Computed values

Formula	Symmetry	Functional	Mean interband ε2 from 800 to 2500 nm
AlRu$_{5}$Sc$_{6}$	Immm	r2SCAN meta-GGA	43
ZnPtTi	Cmcm	r2SCAN meta-GGA	39
CaSc4Sb5	Immm	r2SCAN+rVV10	16
Au$_{2}$Pd$_{2}$Nb	C2/m	r2SCAN meta-GGA	32
In$_{2}$AgTe$_{4}$	I-4	r2SCAN+rVV10	5.4
Al$_{3}$Co	P6$_{3}$/mmc	r2SCAN meta-GGA	7.0
Pt$_{2}$ZrY	P2$_{1}$/m	r2SCAN meta-GGA	41
DyNiGe2	Immm	r2SCAN meta-GGA	25
CuHfSi	I4/mmm	r2SCAN meta-GGA	18
SmPd2Ge	Pnma	r2SCAN meta-GGA	32
InPd$_{5}$S	P4/mmm	r2SCAN meta-GGA	38
NbRu2Zn	P4/mmm	r2SCAN meta-GGA	21
ZnCo$_{2}$V$_{2}$	P4/mbm	r2SCAN meta-GGA	45
CoZrB$_{4}$	Pbam	r2SCAN meta-GGA	37
Ga$_{5}$Mo	P6$_{3}$22	r2SCAN meta-GGA	32
Sn$_{3}$La$_{5}$Br	P6$_{3}$/mcm	r2SCAN meta-GGA	20